Simulation summary

According to r2SCAN with HSE06 band edges, a Te-on-Y antisite in Y$_{6}$TeO$_{12}$ (R$\bar{3}$, #148) (in the growth that favours it most) (remark: further charges may be stable) has a ΔE$_{f}$(q = +3) with the Fermi energy at the VBM of -4.93 eV, a ΔE$_{f}$(q = +2) with the Fermi energy at the VBM of -3.47 eV and a ΔE$_{f}$(q = +1) with the Fermi energy at the VBM of -1.98 eV. According to r2SCAN with HSE06 band edges, H at an interstitial site in BaGaF$_{5}$ (P2$_{1}$2$_{1}$2$_{1}$, #19) (in the growth that favours it most) has a ΔE$_{f}$(q = +1) with the Fermi energy at the VBM of -3.70 eV and a ΔE$_{f}$(q = -1) with the Fermi energy at the VBM of 8.51 eV. At the r2SCAN+rVV10 with HSE06 band edges level, the S vacancy in Pd$_{3}$P$_{2}$S$_{8}$ (palladium thiophosphate) (P$\bar{3}$m1, #164) (site 2d at 1/3 2/3 0.6, in the growth that favours it most) shows a ΔE$_{f}$(q = 0) with the Fermi energy at the VBM of 0.87 eV and a ΔE$_{f}$(q = -1) with the Fermi energy at the VBM of 3.70 eV. According to r2SCAN with HSE06 band edges, Au at an interstitial site in w-aluminum nitride (in the growth that favours it most) (remark: further charges may be stable) has a ΔE$_{f}$(q = +4) with the Fermi energy at the VBM of 5.28 eV, a ΔE$_{f}$(q = +3) with the Fermi energy at the VBM of 5.13 eV and a ΔE$_{f}$(q = -3) with the Fermi energy at the VBM of 26.51 eV. At the r2SCAN with HSE06 band edges level, Mg on Cu's site in RbCu2VS4 (Ama2) (site 4a at 0 0 0.26, in the growth that favours it most) shows a ΔE$_{f}$(q = +1) with the Fermi energy at the VBM of 0.12 eV and a ΔE$_{f}$(q = 0) with the Fermi energy at the VBM of 1.15 eV. According to r2SCAN with HSE06 band edges, O-site Cl in Ba$_{2}$In$_{2}$O$_{5}$ (barium indate) (Ima2, #46) (site 8c at 0.14 0.05 0.47, in the growth that favours it most) has a ΔE$_{f}$(q = -1) with the Fermi energy at the VBM of 4.18 eV. At the r2SCAN with HSE06 band edges level, O-site C in β-silver metavanadate (Cm, #8) (site 2a at 0.43 0 0.85, in equilibrium with the phases into which the crystal would decompose) shows a ΔE$_{f}$(q = +2) with the Fermi energy at the VBM of 3.33 eV, a ΔE$_{f}$(q = +1) with the Fermi energy at the VBM of 4.73 eV, a ΔE$_{f}$(q = -1) with the Fermi energy at the VBM of 8.93 eV and a ΔE$_{f}$(q = -2) with the Fermi energy at the VBM of 11.29 eV. According to r2SCAN+rVV10 with HSE06 band edges, Zr-site Cr in Cs$_{2}$Ac$_{2}$ZrSe$_{6}$ (C2/m, #12) (in the growth that favours it most) has a ΔE$_{f}$(q = +3) with the Fermi energy at the VBM of 1.38 eV, a ΔE$_{f}$(q = +2) with the Fermi energy at the VBM of 1.21 eV, a ΔE$_{f}$(q = +1) with the Fermi energy at the VBM of 1.27 eV, a ΔE$_{f}$(q = 0) with the Fermi energy at the VBM of 2.00 eV, a ΔE$_{f}$(q = -1) with the Fermi energy at the VBM of 2.46 eV and a ΔE$_{f}$(q = -2) with the Fermi energy at the VBM of 4.99 eV. At the r2SCAN with HSE06 band edges level, S-site N in Cu$_{2}$CdGeTe$_{2}$S$_{2}$ (C2, #5) (in the growth that favours it most) shows a ΔE$_{f}$(q = 0) with the Fermi energy at the VBM of 3.05 eV and a ΔE$_{f}$(q = -1) with the Fermi energy at the VBM of 3.09 eV. According to r2SCAN with HSE06 band edges, Si-site Al in beta-molybdenum disilicide (in the growth that favours it most) (remark: Its formation energy is below zero at every Fermi level, so either the crystal takes up this defect in bulk, or a competing phase that would limit it isn't listed) has a ΔE$_{f}$(q = 0) with the Fermi energy at the VBM of -0.31 eV and a ΔE$_{f}$(q = -1) with the Fermi energy at the VBM of -0.31 eV. At the r2SCAN with HSE06 band edges level, Si-site P in Cu$_{2}$MgSiSe$_{3}$S (Cm, #8) (in the growth that favours it most) shows a ΔE$_{f}$(q = +1) with the Fermi energy at the VBM of 0.95 eV, a ΔE$_{f}$(q = 0) with the Fermi energy at the VBM of 2.19 eV, a ΔE$_{f}$(q = -1) with the Fermi energy at the VBM of 3.74 eV, a ΔE$_{f}$(q = -2) with the Fermi energy at the VBM of 6.16 eV and a ΔE$_{f}$(q = -3) with the Fermi energy at the VBM of 9.03 eV. At the r2SCAN+rVV10 with HSE06 band edges level, O on As's site in Sr3AlAs3 (Cmce) (site 8f at 0 0.21 0.4, in the growth that favours it most) shows a ΔE$_{f}$(q = +1) with the Fermi energy at the VBM of 0.28 eV and a ΔE$_{f}$(q = -1) with the Fermi energy at the VBM of 2.93 eV. According to r2SCAN with HSE06 band edges, F on O's site in Cd5OS4 (I-4m2) (in the growth that favours it most) (remark: further charges may be stable) has a ΔE$_{f}$(q = +1) with the Fermi energy at the VBM of -1.62 eV. At the r2SCAN with HSE06 band edges level, F-site S in ordered Ga$_{0.5}$Al$_{0.5}$F$_{3}$ (R$\bar{3}$, #148) (in the growth that favours it most) (remark: further charges may be stable) shows a ΔE$_{f}$(q = +3) with the Fermi energy at the VBM of -6.26 eV, a ΔE$_{f}$(q = +2) with the Fermi energy at the VBM of -3.09 eV, a ΔE$_{f}$(q = +1) with the Fermi energy at the VBM of -0.66 eV, a ΔE$_{f}$(q = 0) with the Fermi energy at the VBM of 3.08 eV and a ΔE$_{f}$(q = -1) with the Fermi energy at the VBM of 9.12 eV. At the r2SCAN with HSE06 band edges level, Pb on Bi's site in Bi3InMo2O12 (C2/c) (site 4e at 0 0.16 0.25, in the growth that favours it most) shows a ΔE$_{f}$(q = 0) with the Fermi energy at the VBM of 1.49 eV and a ΔE$_{f}$(q = -1) with the Fermi energy at the VBM of 2.43 eV. According to r2SCAN with HSE06 band edges, Zn vacancy in ZnAl2S4 (Fd-3m) (in the growth that favours it most) has a ΔE$_{f}$(q = +2) with the Fermi energy at the VBM of -0.01 eV, a ΔE$_{f}$(q = +1) with the Fermi energy at the VBM of 1.47 eV, a ΔE$_{f}$(q = 0) with the Fermi energy at the VBM of 2.69 eV, a ΔE$_{f}$(q = -1) with the Fermi energy at the VBM of 2.93 eV and a ΔE$_{f}$(q = -2) with the Fermi energy at the VBM of 3.99 eV. At the r2SCAN with HSE06 band edges level, the Si vacancy in BeZnSi$_{2}$As$_{4}$ (I$\bar{4}$, #82) (site 2b at 0 0 0.5, in the growth that favours it most) (remark: further charges may be stable) shows a ΔE$_{f}$(q = -4) with the Fermi energy at the VBM of 7.84 eV. At the r2SCAN with HSE06 band edges level, O-site N in TaVO$_{5}$ (P2$_{1}$/c, #14) (site 4e at 0.2 0.25 0.37, in the growth that favours it most) shows a ΔE$_{f}$(q = +2) with the Fermi energy at the VBM of 0.23 eV, a ΔE$_{f}$(q = 0) with the Fermi energy at the VBM of 3.86 eV and a ΔE$_{f}$(q = -1) with the Fermi energy at the VBM of 5.54 eV. At the r2SCAN with HSE06 band edges level, Pr on Hg's site in SrHg2O2Cl2 (P21/c) (site 4e at 0.4 0.67 0.37, in equilibrium with the phases into which the crystal would decompose) (remark: further charges may be stable) shows a ΔE$_{f}$(q = +1) with the Fermi energy at the VBM of -1.38 eV and a ΔE$_{f}$(q = -1) with the Fermi energy at the VBM of 4.41 eV. At the r2SCAN with HSE06 band edges level, Sb-site Sn in Ag$_{2}$BiSbSe$_{4}$ (Imma, #74) (in the growth that favours it most) shows a ΔE$_{f}$(q = 0) with the Fermi energy at the VBM of 0.41 eV and a ΔE$_{f}$(q = -1) with the Fermi energy at the VBM of 0.41 eV. According to r2SCAN with HSE06 band edges, Al on Mg's site in Cu2MgSnSe4 (I-4) (in the growth that favours it most) has a ΔE$_{f}$(q = +1) with the Fermi energy at the VBM of -0.38 eV and a ΔE$_{f}$(q = 0) with the Fermi energy at the VBM of 0.58 eV. At the r2SCAN with HSE06 band edges level, S-site N in ordered Mg$_{0.25}$Zn$_{0.75}$S (I$\bar{4}$2m, #121) (in the growth that favours it most) (remark: further charges may be stable) shows a ΔE$_{f}$(q = +2) with the Fermi energy at the VBM of 2.81 eV, a ΔE$_{f}$(q = +1) with the Fermi energy at the VBM of 2.99 eV, a ΔE$_{f}$(q = 0) with the Fermi energy at the VBM of 2.68 eV and a ΔE$_{f}$(q = -1) with the Fermi energy at the VBM of 3.45 eV. According to r2SCAN with HSE06 band edges, Si-site P in K2NiF4-type dicalcium silicate (in the growth that favours it most) (remark: further charges may be stable) has a ΔE$_{f}$(q = +1) with the Fermi energy at the VBM of -1.03 eV and a ΔE$_{f}$(q = -1) with the Fermi energy at the VBM of 8.85 eV. At the r2SCAN with HSE06 band edges level, Sb on Ge's site in Ag2BeGeS4 (I-4) (in the growth that favours it most) shows a ΔE$_{f}$(q = +1) with the Fermi energy at the VBM of -0.17 eV, a ΔE$_{f}$(q = 0) with the Fermi energy at the VBM of 1.20 eV and a ΔE$_{f}$(q = -1) with the Fermi energy at the VBM of 2.84 eV. According to r2SCAN with HSE06 band edges, N on O's site in strontianite (SrCO3) (Pnma) (site 4c at 0.1 0.25 0.59, in the growth that favours it most) (remark: further charges may be stable) has a ΔE$_{f}$(q = 0) with the Fermi energy at the VBM of 2.27 eV and a ΔE$_{f}$(q = -1) with the Fermi energy at the VBM of 5.37 eV. According to r2SCAN with HSE06 band edges, Sb on Ga's site in Mg2GaSbN4 (Pmn21) (in equilibrium with the phases into which the crystal would decompose) has a ΔE$_{f}$(q = +2) with the Fermi energy at the VBM of -2.07 eV. At the r2SCAN with HSE06 band edges level, Sn-site Sb in BaSn$_{2}$O$_{3}$ (C2/c, #15) (in the growth that favours it most) (remark: further charges may be stable) shows a ΔE$_{f}$(q = 0) with the Fermi energy at the VBM of 0.99 eV. According to r2SCAN+rVV10 with HSE06 band edges, Sc on Hf's site in HfS2 (P63/mmc) (in the growth that favours it most) (remark: further charges may be stable) has a ΔE$_{f}$(q = +1) with the Fermi energy at the VBM of 1.78 eV, a ΔE$_{f}$(q = 0) with the Fermi energy at the VBM of 1.34 eV and a ΔE$_{f}$(q = -1) with the Fermi energy at the VBM of 1.55 eV. According to r2SCAN with HSE06 band edges, the Y vacancy in Y$_{3}$IrO$_{6}$ (R$\bar{3}$, #148) (in the growth that favours it most) (remark: further charges may be stable) has a ΔE$_{f}$(q = -1) with the Fermi energy at the VBM of 2.17 eV, a ΔE$_{f}$(q = -2) with the Fermi energy at the VBM of 3.48 eV and a ΔE$_{f}$(q = -3) with the Fermi energy at the VBM of 5.23 eV. According to r2SCAN with HSE06 band edges, Li-site vanadium in Na3As-type lithium phosphide (site 4f at 1/3 2/3 0.58, in the growth that favours it most) has a ΔE$_{f}$(q = +4) with the Fermi energy at the VBM of 1.00 eV, a ΔE$_{f}$(q = +3) with the Fermi energy at the VBM of 0.38 eV, a ΔE$_{f}$(q = +2) with the Fermi energy at the VBM of 0.05 eV, a ΔE$_{f}$(q = +1) with the Fermi energy at the VBM of 0.43 eV, a ΔE$_{f}$(q = 0) with the Fermi energy at the VBM of 1.73 eV and a ΔE$_{f}$(q = -1) with the Fermi energy at the VBM of 3.46 eV. At the r2SCAN with HSE06 band edges level, Sr-site Dy in Sr$_{2}$CuGaO$_{3}$S (P4/nmm, #129) (site 2c at 0.25 0.25 0.18, in the growth that favours it most) shows a ΔE$_{f}$(q = +1) with the Fermi energy at the VBM of 0.44 eV and a ΔE$_{f}$(q = 0) with the Fermi energy at the VBM of 2.48 eV. According to r2SCAN with HSE06 band edges, P-site O in ordered Mg$_{0.5}$Hg$_{0.5}$SiP$_{2}$ (I$\bar{4}$, #82) (in the growth that favours it most) (remark: further charges may be stable) has a ΔE$_{f}$(q = +1) with the Fermi energy at the VBM of 1.18 eV, a ΔE$_{f}$(q = 0) with the Fermi energy at the VBM of 2.57 eV, a ΔE$_{f}$(q = -1) with the Fermi energy at the VBM of 3.85 eV, a ΔE$_{f}$(q = -2) with the Fermi energy at the VBM of 6.21 eV and a ΔE$_{f}$(q = -3) with the Fermi energy at the VBM of 8.76 eV.